DFT results

| Crystal | Symmetry | Method | Result | experiment |
|---|---|---|---|---|
| Ca3Mg2Pd3 | P63/mcm | DFT (r2SCAN) | ΔE_hull 54 meV per atom; E_coh per atom 3.33 eV per atom; total DOS at the Fermi energy 0.40 per eV per atom; band-structure Sommerfeld coefficient γ_band 7.60 mJ/(mol K²); crystallographic density D_x 4.53 g/cm^3 | - |
| Sr8SbP4 | C2/m | r2SCAN+rVV10 | ΔE_hull 138 meV per atom; E_coh per atom 3.62 eV per atom; total DOS at the Fermi energy 0.12 per eV per atom; band-structure Sommerfeld coefficient γ_band 3.8 mJ/(mol K²); crystallographic density D_x 2.96 g/cm^3; formation energy per atom including spin-orbit coupling -1.121 eV per atom | - |
| MoCr3Pd12 | P4/mmm | DFT (r2SCAN) | ΔE_hull 15 meV per atom; E_coh per atom 4.21 eV per atom; total DOS at the Fermi energy 0.95 per eV per atom; band-structure Sommerfeld coefficient γ_band 36.0 mJ/(mol K²); crystallographic density D_x 10.7 g/cm^3 | - |
| SrYAg10 | Pmmm | DFT (r2SCAN) | ΔE_hull 47 meV per atom; E_coh per atom 3.02 eV per atom; total DOS at the Fermi energy 0.51 per eV per atom; band-structure Sommerfeld coefficient γ_band 14.3 mJ/(mol K²); crystallographic density D_x 8.30 g/cm^3 | - |
| Lu5Ni2In4 | Pbam | DFT (r2SCAN) | ΔE_hull 0.0 meV per atom; E_coh per atom 4.26 eV per atom; total DOS at the Fermi energy 0.51 per eV per atom; band-structure Sommerfeld coefficient γ_band 13.3 mJ/(mol K²); crystallographic density D_x 10.06 g/cm^3 | - |
| HfZrCr4 | F222 | DFT (r2SCAN) | ΔE_hull 112 meV per atom; E_coh per atom 4.23 eV per atom; total DOS at the Fermi energy 0.47 per eV per atom; band-structure Sommerfeld coefficient γ_band 6.66 mJ/(mol K²); crystallographic density D_x 8.18 g/cm^3; formation energy per atom including spin-orbit coupling 0.103 eV per atom | - |
| CuMn2O4 | Imma | r2SCAN+U | ΔE_hull 29 meV per atom; total DOS at the Fermi energy 0.09 per eV per atom; band-structure Sommerfeld coefficient γ_band 1.47 mJ/(mol K²); crystallographic density D_x 5.37 g/cm^3 | CuMn2O4 (Fd-3m): density 5270 kg/m³ |
| Ca2TaIr4Si3 | P-4m2 | DFT (r2SCAN) | ΔE_hull 17 meV per atom; E_coh per atom 6.36 eV per atom; total DOS at the Fermi energy 0.61 per eV per atom; band-structure Sommerfeld coefficient γ_band 14.3 mJ/(mol K²); crystallographic density D_x 10.57 g/cm^3; formation energy per atom including spin-orbit coupling -0.893 eV per atom | - |